Ag2SnTe2Se in Cmc21 by HSE06 + SOC -> Seebeck coefficient at zero doping and 300 K with 1/τ(E) ∝ DOS(E) -632 μV/K, Seebeck coefficient at zero doping and 600 K with 1/τ(E) ∝ DOS(E) -301 μV/K, Seebeck coefficient at zero doping and 900 K with 1/τ(E) ∝ DOS(E) -197 μV/K
Lu2RhNi in P4/mmm, tetragonal by r²SCAN -> ΔEf -0.7 eV atom⁻¹
Mg2LuAg in F-43m by HSE -> calculated bandgap 0.0 eV
YPdTl in P-62m, hexagonal by r²SCAN -> second-order elastic constant C11 137 GPa, second-order elastic constant C12 79.9 GPa, second-order elastic constant C13 75.8 GPa, second-order elastic constant C33 105 GPa, second-order elastic constant C44 35.8 GPa
zinc-blende aluminium nitride, hydrogen in an interstitial position (H_i), in the growth limit that most favours this defect by r²SCAN with HSE06 band edges -> ΔHf (EF = E_VBM + Eg/2) 1.83 eV
Mg2Cd2ZnTe5 in I-4m2, neutral Zn vacancy, 50-atom cell by r²SCAN (remark: doubtful: the moment doesn't fit the electron count, so bands are partly filled on this k-mesh) -> total magnetization of the cell 1.499 μB, maximum spin magnetic moment on a single atom 0.160 μB
Na2CePuBr8 in P2/m by r²SCAN+U -> abs(m_spin) on Ce (SOC) 0.98 μB, abs(m_spin) on Pu (SOC) 4.63 μB
Ba2In3Ga4Sn in P-4m2, tetragonal by r²SCAN -> rigidity modulus 23.6 GPa, Young's modulus 60.4 GPa, Poisson ratio (ν) 0.28, density 6.35 g/cm3, bulk modulus 46.2 GPa, universal anisotropy index (5G_V/GR + KV/KR − 6) 0.98
Ta5Zn in Cmmm by r²SCAN -> 5d orbital population per Ta atom (occupied states) 4.1, occupied Ta 5d band centre relative to EF -1.85 eV, 3d orbital population per Zn atom (occupied states) 9.9, occupied Zn 3d band centre relative to EF -7.20 eV
Rb2CrCl5 in P4/mmm, tetragonal by HSE -> largest absolute integrated magnetization in any Cr atomic sphere 2.75 μB
TaRuGe in P-6m2, hexagonal by PET-OMAD-S (machine-learned potential) -> elastic constant C44 56.73 GPa, ν_VRH 0.346, longitudinal acoustic velocity (polycrystalline average) 4.957 km s⁻¹, S-wave velocity of the polycrystalline material 2.403 km s⁻¹, θD from elastic constants 325.7 K
PdAu2Al6 in C2/m, neutral Al vacancy (next to 6 Al, 2 Au and 2 Pd), 45-atom cell by GAM -> density of states within about 0.4 eV of the Fermi energy 0.334 states/eV per atom